Simulation summary

CsV3O12Se2 (space group No. 173) was studied in r2SCAN meta-GGA, where its computed E_g^dir equals 2.87 eV.
SmBiO3 (space group C2/m) was studied in r2SCAN meta-GGA (remark: 4f levels left out), where its computed E_g^dir equals 2.88 eV.
Within HSE06 hybrid DFT, OsGaSr2O6 (space group No. 225) is found to have a computed E_g^dir of 2.40 eV.
Within HSE06 hybrid DFT, AlSiO3 (space group No. 162) is found to have a computed E_g^dir of 7.20 eV.
Within HSE06 hybrid DFT, RuNaK2F6 (space group No. 14) is found to have a computed E_g^dir of 2.72 eV.
Rb3Bi2ScSe6 (space group C2/m) was studied in r²SCAN+rVV10, where its computed E_g^dir equals 2.03 eV and its computed electronic band gap E_g with SOC included equals 1.44 eV.
Within HSE06 hybrid DFT, NF3 (space group No. 205) is found to have a computed E_g^dir of 9.20 eV.
cubic perovskite KMnF3 (space group Pm-3m) was studied in HSE06 hybrid DFT, where its computed E_g^dir equals 5.20 eV.
(C12H14N2)Br2 (space group No. 2) was studied in HSE06 hybrid DFT, where its computed E_g^dir equals 3.25 eV and its computed electronic band gap E_g with SOC included equals 3.14 eV.
Within HSE06 hybrid DFT, WBa2K3O6 (space group No. 2) is found to have a computed E_g^dir of 1.22 eV.
SnNb3P6O24 (space group No. 146) was studied in r2SCAN meta-GGA, where its computed E_g^dir equals 0.19 eV and its computed electronic band gap E_g with SOC included equals 0.17 eV.
Sn2MnF6 (space group No. 15) was studied in HSE06 hybrid DFT, where its computed E_g^dir equals 4.71 eV and its computed electronic band gap E_g with SOC included equals 4.58 eV.